Simulation summary

Nb₃Rh₄Zn (Pmma, #51)
functional: r2SCAN
mean atomic volume: 15.1 Å³ per atom

Ni₄Rh₂Pt₃ (C2/m, #12)
functional: r2SCAN
saturation magnetisation μ_0M_s: 0.65 T
degree of spin polarisation at the Fermi energy: -60 %

Sr₂ZnCdO₂Se₂ (Cm, #8)
functional: DD-r2SCANH
theoretical direct gap Eg,dir: 3.501 eV

Tm2Ti2O7 (Fd-3m)
functional: r2SCAN shifted to the HSE06 gap
remark: 4f levels left out
long-wavelength refractive index: 2.18
optical permittivity ε_opt: 4.76
index of refraction n for 589 nm light: 2.25
Abbe's number: 25
absorption threshold for vertical transitions at α = 1 μm⁻¹: 4.48 eV
theoretical absorption onset energy minus bandgap: 0.07 eV

Sr₂V₃O₈ (C2/m, #12)
functional: r2SCAN+U
theoretical band gap: 1.16 eV

HfCu₂Au (Pmmn, #59)
functional: r2SCAN
reflectivity for light of wavelength 450 nm: 48 %
reflectivity for light of wavelength 550 nm: 50 %
reflectivity for light of wavelength 633 nm: 51 %
reflectivity for light of wavelength 650 nm: 52 %

Ag2CdSnTe4 (I-42m)
functional: PET-MAD-S 1.6+D3(BJ) (machine-learned potential)
lowest optical phonon frequency at Γ (imaginary shown as negative): 25.60 cm-1

LaNbO₄ (I4₁/a, #88), Zr_{La}
functional: r2SCAN with HSE06 band edges
remark: further charges may be stable
ε(+1/0) − Ev: 4.63 eV
Ec − ε(+1/0): 1.14 eV

Ba₆O₃NF₂ (C2/m, #12)
functional: r2SCAN
Ba 5d partial density of states at the Fermi level per eV per Ba atom: 0.37
O 2p partial density of states at the Fermi level per eV per O atom: 0.012
N 2p partial density of states at the Fermi level per eV per N atom: 0.030
F 2p partial density of states at the Fermi level per eV per F atom: 0.008

V₂O₂(AsO₄) (P2₁2₁2₁, #19)
functional: r2SCAN+U
single-crystal elastic constant C44: 75.3 GPa
single-crystal elastic constant C55: 75.0 GPa
single-crystal elastic constant C66: 89.0 GPa

LiBeN (P2₁/c, #14), Vac_{Li}
functional: r2SCAN with HSE06 band edges
remark: further charges may be stable
ε(0/−1) − Ev: 0.81 eV
Ec − ε(0/−1): 3.09 eV

Li2TaO3 (C2/m)
functional: r2SCAN+SOC
remark: The undoped crystal's own electrons and holes change the coefficient by 10 μV/K or more up to 10¹⁸ per cm³ at 600 K and up to 10¹⁹ at 900 K, and the second set's often at heavier doping and lower temperature too. Those values hang on the gap, and on giving electrons and holes the same relaxation time. r2SCAN usually makes a gap too narrow. HSE06 gives these bands a gap of 1.46 eV
σ/τ at zero doping and T = 600 K: 0.013 ×10¹⁸ per Ω m s
σ/τ at zero doping and T = 900 K: 0.20 ×10¹⁸ per Ω m s

In₃GaN₄ (Cm, #8), C_{N}, Wyckoff position 2a at (0.43, 0, 0.1), chemical potentials set by the host's decomposition phases
functional: r2SCAN with HSE06 band edges
remark: further charges may be stable
ΔEf(q = +1) with the Fermi energy at the VBM: 1.98 eV
ΔEf(q = 0) with the Fermi energy at the VBM: 2.98 eV
ΔEf(q = -1) with the Fermi energy at the VBM: 4.24 eV

Cs2ReBr5Cl (I4mm)
functional: r2SCAN+rVV10
formation enthalpy: -1.35 eV per atom

Ba2Sn (Pnma), (100) surface, ending in Ba over Ba
functional: r2SCAN
E_surf: 0.55 J m⁻²

GaHfF7 (P-1)
functional: r2SCAN+rVV10
total magnetic moment per atom: 0.00 μB per atom

Bi (01-15) [R-3m] on a BaHBr (001) [P4/nmm] substrate
functional: r2SCAN+rVV10
shortest nearest-neighbour distance across the interface: 3.64 Å
interface dipole (ID): -0.26 eV

Li₂CrP₂O₇ (P2₁, #4)
functional: r2SCAN+U
mean atomic volume: 12.3 Å³ per atom

Ti4In3 (P6/mmm)
functional: PET-MAD-S 1.6 (machine-learned potential)
lowest optical phonon frequency at Γ (imaginary shown as negative): 85.30 cm-1

antiperovskite Ti₃AlC, under biaxial strain of +1.2% in the (001) plane
functional: WC
mean atomic volume: 14.6 Å³ per atom

In₅NP₄ (R3m, #160), (11-20) surface, thickness t = 4.0 Å
functional: r2SCAN
surface EA: 3.67 eV

K₂LaAcO₄ (P2/m, #10)
functional: r2SCAN
E_above_hull: 5 meV per atom
cohesion energy: 5.38 eV per atom
volumetric mass density: 5.44 g/cm³
formation energy per atom including spin-orbit coupling: -2.815 eV per atom

Ga₀.₅₆₂₅Al₀.₄₃₇₅Sb/AlSb heterostructure on In₀.₃₁₂₅Ga₀.₆₈₇₅Sb(001)
functional: HSE06+SOC
conduction band offset ΔEc (positive if lower in Ga0.5625Al0.4375Sb): 0.200 eV
valence band offset ΔEv (positive if lower in AlSb): 0.293 eV
theoretical band gap of Ga0.5625Al0.4375Sb: 0.914 eV
theoretical band gap of AlSb: 1.41 eV

MgAu₂Al (P4/mmm, #123)
functional: r2SCAN
width of the photon-energy range with hyperbolic dispersion: 0.00 eV
avg. Im ε_inter for λ from 800 to 2500 nm: 37

Rb₄ThPu₃Se₈ (R-3m, #166)
functional: r2SCAN+rVV10
current spin polarization: 100 %

Y₂MgSn₂ (Immm, #71)
functional: r2SCAN
electric field gradient (EFG) Vzz at yttrium nuclei: -2.83 ×10²¹ V/m²
asymmetry parameter η of the Y EFG tensor: 0.84
electric field gradient (EFG) Vzz at magnesium nuclei: 0.52 ×10²¹ V/m²
asymmetry parameter η of the Mg EFG tensor: 0.92
size of the Mg NMR quadrupolar coupling CQ: 2.50 MHz
maximum magnesium nuclear quadrupole resonance (NQR) frequency: 0.670 MHz

Sr₂OTe (Cmcm, #63), (110) surface, thickness t = 16.2 Å
functional: PBEsol
surface EA: 2.62 eV

Re₂MnCuSi₅ (Imm2, #44)
functional: r2SCAN
G: 170 GPa
Young's modulus: 413 GPa

BaScTe₃ (C2/m, #12)
functional: HSE06
theoretical direct gap Eg^dir: 1.75 eV
theoretical band gap in the presence of spin-orbit coupling: 1.41 eV
theoretical SOC-corrected minimum direct gap: 1.67 eV

AlW₃O₈ (P-1, #2)
functional: r2SCAN+U
bandgap pressure coefficient αP: -7.9 meV/GPa
theoretical hydrostatic deformation potential of the gap (dE_g/dlnV): 1.74 eV
theoretical direct band gap deformation potential ∂Eg,dir/∂ln V: 1.14 eV
logarithmic volume derivative of the magnetic moment: 2.85
K: 219 GPa

Sn₂Te₃ (R-3m, #166)
functional: r2SCAN+rVV10
total magnetic moment per atom: 0.00 μB per atom

Ge, C_{Ge}-Vac_{Ge} pair
functional: r2SCAN
remark: at or just beyond a band edge in HSE06
ε(−3/−4) − Ev: 0.62 eV